Computed values

Formula, Symmetry, Functional, Energy above hull [meV/atom], Cohesive energy [eV/atom], States at Fermi level [per eV per atom], Unenhanced Sommerfeld coefficient [mJ/(mol K²)], Density [g/cm³]
La2MnNiGe4, Amm2, r2SCAN, 50, 4.61, 0.48, 9.12, 6.96